Simulation summary

Within DFT (r2SCAN), Sc$_6$MnSn$_2$ in P$\bar{6}$2m is found to have an energy of formation of -0.5 eV per atom.
Within SevenNet-0 (machine-learned potential), BeCu2SnSe4 in I-4 is found to have an energy of formation of -0.4 eV per atom.
Ag$_2$Si$_3$ in P$\bar{3}$m1 was studied in PET-OMAD-S (machine-learned potential), where its energy of formation equals 0.3 eV per atom.
Within vdW-DF-C09, MgHg$_2$ZnTe$_4$ in I$\bar{4}$ is found to have an energy of formation of -0.3 eV per atom.
CdAlPSe in R3m was studied in TPSS (remark: doubtful: it includes the strain energy of another functional's geometry), where its energy of formation equals -0.6 eV per atom.
In4SnBi in Pmma was studied in DFT (r2SCAN), where its energy of formation equals 0.0 eV per atom.
BaTe4O9 in C2/c was studied in B3LYP, where its energy of formation equals -1.4 eV per atom.
Within rMS-RPBEl, CaCu$_6$Si$_2$ in P4/mmm (remark: doubtful: it includes the strain energy of another functional's geometry) is found to have an energy of formation of -0.2 eV per atom.